Calculated properties

r2SCAN meta-GGA run on cubic MoMnRhSi (F-43m, cubic) finished: states at the Fermi level = 0.31 per eV per atom